First-principles data

compound  symmetry  theory  remark  result
Cs3TaO2S2  Imm2  PET-OMAD-S (machine-learned potential)  doubtful: it relaxed to a cell whose proportions differ from the given one's by over 8%  cell volume V 580.3 Å³; number of atoms in the cell 16; volume per atom 36.27 Å³
Sc6TaSbO2  Fm-3m  PBEsol  -  unit cell volume 674.5 Å³; number of atoms in the cell 40